We ran r²SCAN+rVV10 on P4_2/mnm TaO2(100) on top of C2/c Ba2ZnO3(001), fit 2 (remark: this method failed a lab check: work of separation) and found that its work of separation is 1.81 J/m².